Calculated properties

| Formula | Symmetry | Case | Theory | Remark | Result | expt. |
|---|---|---|---|---|---|---|
| RbGa3S5 | P21/c | - | r2SCAN+rVV10 | - | mean Bader basin volume (Rb) 29.8 Å³; mean Bader basin volume (Ga) 12.4 Å³; mean Bader basin volume (S) 31.0 Å³ | - |
| CoPd3 | Pm-3m | double counting: fixed, kelvin: 600 | PBEsol+DMFT at 600 K with a fixed double counting | - | magnetic ions' share of the states at the poorer edge of the gap by DMFT, taken as 0 if there is no gap or a wide band sets it 0.00 % | - |
| BaLa2O4 | Fd-3m | Pr_La defect, in the growth that favours it most | r2SCAN with HSE06 band edges | - | formation energy with Fermi level at valence band top (charge 0) 0.03 eV | - |
| tetragonal ZrSiS(001) on cubic Lu2Ti2O7(100) | - | - | r2SCAN+rVV10 | this method failed a lab check: work of separation | work of separation 1.09 J/m² | - |
| SrGeOSe2 | P212121 | - | r2SCAN meta-GGA | - | hole mass (harmonic mean over directions) 0.793 m_e | - |
| SrZnAl2S5 | Pna2_1 | - | r2SCAN meta-GGA | - | formation energy -1.46 eV per atom | - |
| BaCu2InS4 | I-42m | - | GGA-PBEsol | - | formation energy -0.80 eV per atom | - |
| Mg4ZrN4 | P-1 | electron self-trapping | r2SCAN meta-GGA | no self-trapped carrier was found | trapping energy 0.00 eV | - |
| Cd2Sn2SbP3 | C2 | (20-1) surface, ending in half a plane of P over Sn, from the bulk band edges | HSE06 hybrid DFT | - | surface electron affinity 4.17 eV | - |
| antifluorite dipotassium oxide | - | - | revPBE | - | formation energy -0.89 eV per atom | formation enthalpy -363 kJ/mol (cubic) |
| Sr4Ga3Ge | Pmm2 | - | r2SCAN+rVV10 | - | density 4.36 g/cm³; energy above competing phases 41 meV/atom; cohesive energy 3.18 eV/atom; states at Fermi level 0.70 per eV per atom | - |
| CaVO2 | R-3m | - | r2SCAN+U | - | rms displacement along one axis at 0 K (Ca) 0.043 Å; rms displacement along one axis at 0 K (V) 0.039 Å; rms displacement along one axis at 0 K (O) 0.053 Å | - |
| La4SnAsTe2 | P2/m | - | MACE-MPA-0 (machine-learned potential) | - | shear modulus (Hill average) 29.28 GPa; Young's modulus (Hill average) 73.73 GPa; Poisson's ratio (Hill average) 0.259; longitudinal speed of sound in a polycrystal 3.809 km/s; transverse speed of sound in a polycrystal 2.173 km/s; elastic Debye temperature 222.8 K | - |
| RbPrSe2 | R-3m | - | r2SCAN+rVV10 | 4f levels left out | energy above hull 0.0 meV/atom; density 4.87 g/cm³ | - |
| Cu2ZnSnTe2Se2 | C2 | - | r2SCAN+rVV10 | - | shear modulus 25 GPa; Young's modulus 66 GPa | - |
| Sc2GeAs | R-3m | - | r2SCAN meta-GGA | - | interband ε2 (0.5 eV) 21; interband ε2 (0.75 eV) 22; interband ε2 (1 eV) 16; interband ε2 (1.25 eV) 16; interband ε2 (1.5 eV) 22; interband ε2 (2 eV) 10 | - |